Computed values

Within r2SCAN+rVV10, La<sub>7</sub>BCl<sub>12</sub> (R-3, No. 148) is found to have a magnetic moment of 0.10 μB per atom. Within r2SCAN meta-GGA, TiTa<sub>2</sub>Te<sub>4</sub> (C2/m, No. 12) is found to have a fractional change in magnetic moment per fractional change in volume of 0.79 and an incompressibility K of 70.8 GPa.